Computed values

thallium nickel bromide Tl2NiBr5 (I4mm, no. 107) / r²SCAN+U+rVV10 / energy above hull: 136 meV/atom / density: 5.80 g/cm³ / formation energy with spin-orbit coupling: -0.585 eV/atom
PtPdCu2 intermetallic (Fm-3m, no. 225) / EAM (force field) / lowest optical phonon at the zone centre (negative if imaginary): 136.9 cm⁻¹
LiIr intermetallic (P-6m2, no. 187) / r²SCAN / formation energy: -0.26 eV/atom
Cs2GeP2 (Ibam, no. 72) / r²SCAN+rVV10 / energy above hull: 0.0 meV/atom / cohesive energy: 3.08 eV/atom / density: 3.96 g/cm³